{"formula": "WO3(001) [P4/nmm] covered by Hf5Ge3(10-10) [P6_3/mcm]", "xc": "r2SCAN+rVV10", "shortest interfacial contact distance [Å]": 1.99, "interfacial dipole energy [eV]": -2.06}